First-principles data

Hf<sub>4</sub>NbN<sub>4</sub> (I4/m) | DFT (r2SCAN) | spin polarisation of the current, negative for the minority spin: 0.00 % | lowest plasma frequency of any direction: 2.77 eV | highest plasma frequency of any direction: 4.24 eV | resistivity times mean free path: 17.6 10⁻¹⁶ Ω m² | resistivity times mean free path, along the best axis: 14.2 10⁻¹⁶ Ω m² | resistivity times mean free path, along the worst axis: 33.6 10⁻¹⁶ Ω m²